DFT results

With DFT-PBEsol, we obtain for BaPb2Te3 [P-3m1] ((0001) biaxial strain, ε = +1%) a me* of 0.17 m_0.
With r2SCAN+rVV10, we obtain for lithium tetraiodogallate (LiGaI4) [P21/c] a me* of 1.50 m_0.
With r2SCAN+rVV10, we obtain for TlPmCdCl6 [P-31c] a me* of 0.85 m_0.
Calculations on ScCN2F [Cmcm] with DFT (r2SCAN) yield a me* of 0.59 m_0.
Calculations on CsCaInBr6 [P312] with r2SCAN+rVV10 yield a me* of 0.87 m_0.
Calculations on TlCoSbCl6 [P312] with r2SCAN+U+rVV10 yield a me* of 18.00 m_0.
With DFT (r2SCAN), we obtain for PbMgCd2F8 [P2/m] a me* of 0.96 m_0.
With DFT-PBEsol, we obtain for SrNiCl6 [R-3] a me* of 1.90 m_0.
With DFT (LDA), we obtain for BNH2 [P43212] (at 1 GPa) a me* of 1.43 m_0.
Calculations on BaSr2O3 [Cmcm] with mBEEF yield a me* of 0.76 m_0.
With DFT (r2SCAN), we obtain for BaLa2GeN4 [Cmcm] a me* of 0.48 m_0.
With HLE16, we obtain for strontium pyrophosphate (Sr2P2O7) [C2/m] a me* of 0.68 m_0.
With DFT (LDA), we obtain for In2AlGa3P6 [P1] a me* of 0.10 m_0.
With DFT (r2SCAN), we obtain for Na6MgH8 [Fm-3m] a me* of 1.10 m_0.
With r2SCAN+rVV10, we obtain for H [Pa-3] a me* of 0.80 m_0.
Calculations on Cs2Rb2HgSb2 [R-3m] with PBEsol+D3 yield a me* of 0.27 m_0.
Calculations on Tl2LaPuSe4 [P2/m] with r2SCAN+rVV10 yield a me* of 24.00 m_0.
Calculations on PbS2O8 [C2/m] with TASK yield a me* of 1.33 m_0.
With DFT-PBEsol, we obtain for strontium nitride chloride (Sr2NCl) [R-3m] a me* of 0.53 m_0.
Calculations on CsAgCl2 [P4/nmm] with r2SCAN+rVV10 yield a me* of 0.37 m_0.
Calculations on MgCr2Ge4O12 [C2] with r2SCAN+U yield a me* of 1.80 m_0.
With hybrid DFT (HSE06), we obtain for boron phosphide (BP) [P63/mmc] ((0001) biaxial strain, ε = -0.75%) a me* of 0.41 m_0. In the lab, unstrained BP (zincblende, F-43m) shows an electron mass of 0.67 m_e (300 K).
With DFT (r2SCAN), we obtain for Pb2InTaO6 [C2/m] a me* of 0.34 m_0.
With DFT (r2SCAN), we obtain for Sr2MgHfS5 [Cmc21] a me* of 0.58 m_0.
With DFT (r2SCAN), we obtain for ordered Hf0.875Zr0.125O2 [P1] a me* of 3.20 m_0.
With r2SCAN+rVV10, we obtain for K2PbPuTe4 [P2/m] a me* of 21.00 m_0.
Calculations on Ba3ZnW2O9 [C2] with r2SCAN+U yield a me* of 1.70 m_0.
Calculations on BaPO3F [P21/c] with DFT (r2SCAN) yield a me* of 0.50 m_0.
With SCAN, we obtain for Cs2K2HfSe4 [C222] a me* of 0.52 m_0.
With DFT (r2SCAN), we obtain for BeAuVO4 [I-4] (remark: doubtful) a me* of 1.21 m_0.
Calculations on Tl2PbCeS4 [P2/m] with r2SCAN+rVV10 yield a me* of 13.00 m_0.
Calculations on HfZr3O8 [C2/m] (on the lattice of HfTi3O8) with revTPSS (remark: doubtful: a control may not isolate what it is meant to, or may not be quite as described) yield a me* of 0.64 m_0.